{"compound": "ZnAgPtSc", "space_group": "F-43m, cubic", "system": "(110) face, t_film = 11.3 Å", "method": "PBEsol", "workfunction [eV]": 4.22}
{"compound": "Y3Pt4Ge6", "space_group": "P21/m", "system": "(001) surface", "method": "r²SCAN", "workfunction [eV]": 3.69}
{"compound": "BaSbAs", "space_group": "P2_1/m, monoclinic", "system": "(010) face, t_film = 10.7 Å", "method": "r2SCAN+SOC", "workfunction [eV]": 3.25}
{"compound": "Mg2CuGa4", "space_group": "P4/mmm", "system": "(103) surface", "method": "r²SCAN", "workfunction [eV]": 4.02}
{"compound": "L10 CoPt", "space_group": "P4/mmm", "system": "(201) surface", "method": "r²SCAN", "workfunction [eV]": 4.79}
{"compound": "eta-Cr3Nb3C", "system": "(100) face, terminated by 4 Nb, with Nb beneath", "method": "r²SCAN", "workfunction [eV]": 3.62}
{"compound": "C12A7 electride (Al7Ca6O16)", "system": "(110) face, O-terminated, with CaAlO beneath", "method": "r²SCAN", "workfunction [eV]": 2.79, "expt.": "Al7Ca6O16 (I-43d): work function = 2.4 eV (electride C12A7:e-)"}
{"compound": "GdAl2", "space_group": "Fd-3m", "system": "(100) surface, ending in half a plane of Al over Gd", "method": "r²SCAN", "workfunction [eV]": 3.45}
{"compound": "Pt7Mg3", "system": "(100) film, ~14 Å thick ({110} of the parent cubic lattice), outermost Mg replaced by Cd", "method": "HSE06", "workfunction [eV]": 4.51}
{"compound": "AlInZn2La", "space_group": "I-4m2, tetragonal", "system": "(001) face, terminated by half a plane of Zn, with La beneath", "method": "r²SCAN", "workfunction [eV]": 3.70}
{"compound": "GaNbGe", "space_group": "Fdd2, orthorhombic", "system": "(110) face", "method": "r2SCAN+rVV10", "workfunction [eV]": 4.49}
{"compound": "NiCuSb2", "space_group": "P-3m1", "system": "(01-12) surface, no spin", "method": "r²SCAN", "workfunction [eV]": 4.64}
{"compound": "omega-phase Ti", "system": "(10-11) face, Ti-terminated, with Ti and Ti beneath", "method": "r²SCAN", "workfunction [eV]": 4.00, "expt.": "Ti (hcp, P63/mmc): work function = 4.33 eV"}
{"compound": "Ti2MgB6", "space_group": "P6/mmm, hexagonal", "system": "(0001) face", "method": "r²SCAN", "workfunction [eV]": 3.42}
{"compound": "Ru2Ge3", "space_group": "P-4c2", "system": "(001) surface, ending in Ru over 2 Ge", "method": "r²SCAN", "workfunction [eV]": 4.30}
{"compound": "Ga6Sr", "space_group": "P4/nbm, tetragonal", "system": "(101) face, t_film = 11.9 Å", "method": "vdW-DF-C09", "remark": "doubtful: the cells may differ in a second way, such as a distortion that only some of them made, so their differences needn't come from the stated change", "workfunction [eV]": 3.42}
{"compound": "GaZr2N", "space_group": "P6_3/mmc, hexagonal", "system": "(10-10) face", "method": "r²SCAN", "workfunction [eV]": 3.57}
{"compound": "Y2Co3Si5", "space_group": "Ibam", "system": "(110) surface, ending in Si over 2 Co", "method": "r²SCAN", "workfunction [eV]": 4.72}
{"compound": "AgPd2", "space_group": "I4/mmm, tetragonal", "system": "(001) face, Ag-terminated, with Pd beneath", "method": "r²SCAN", "workfunction [eV]": 4.36}
{"compound": "Sn5Li2", "space_group": "P4/mbm, tetragonal", "system": "(100) face, terminated by half a plane of Sn, with Sn and Li beneath", "method": "r²SCAN", "workfunction [eV]": 4.14}
{"compound": "CrHfSi", "space_group": "Pnma, orthorhombic", "system": "(010) face, t_film = 6.8 Å", "method": "PBEsol", "workfunction [eV]": 4.13}
{"compound": "Sn3GaHf5", "space_group": "P6_3/mcm, hexagonal", "system": "(11-22) face", "method": "r²SCAN", "workfunction [eV]": 4.12}
{"compound": "MoTi4Ba5O15", "space_group": "Cmmm, orthorhombic", "system": "(110) face, terminated by O (out of BaO), with O (out of MoO2), Ba (out of BaO), TiO (out of TiO2) and BaO beneath", "method": "r²SCAN", "workfunction [eV]": 3.76}
{"compound": "Sc4ZrPd5", "space_group": "P4/mmm", "system": "(110) surface, 4.6 Å film", "method": "HSE06", "workfunction [eV]": 3.36}
{"compound": "CuY4Te2Se", "space_group": "P2/m, monoclinic", "system": "(111) face, Y-terminated, with Y and CuTe2Se beneath", "method": "r2SCAN+rVV10", "workfunction [eV]": 3.23}
{"compound": "ScRuSi", "space_group": "P-62m", "system": "(10-10) surface, 11.9 Å film", "method": "PBEsol", "workfunction [eV]": 3.97}
{"compound": "BiY3Te2", "space_group": "Immm, orthorhombic", "system": "(105) face", "method": "r²SCAN", "workfunction [eV]": 2.85}
{"compound": "Co7Ge4", "space_group": "P-6m2", "system": "(10-11) surface, ending in Ge over Co", "method": "r²SCAN", "workfunction [eV]": 4.75}
{"compound": "Mo3Te2Se2S2", "space_group": "P3m1, trigonal", "system": "(0001) face, Se-terminated, with Mo, Se and S beneath", "method": "r2SCAN+rVV10", "workfunction [eV]": 5.08}
{"compound": "NbNi2Al", "space_group": "P4/mmm", "system": "(110) surface, 9.8 Å film", "method": "optB88-vdW", "workfunction [eV]": 4.23}
{"compound": "Ba5Ag2", "space_group": "C2/c", "system": "(001) surface, ending in BaAg over Ba", "method": "r²SCAN", "workfunction [eV]": 2.44}
{"compound": "PtBi2Se", "space_group": "R-3m", "system": "(11-20) surface, 4.0 Å film", "method": "r2SCAN+SOC", "workfunction [eV]": 4.44}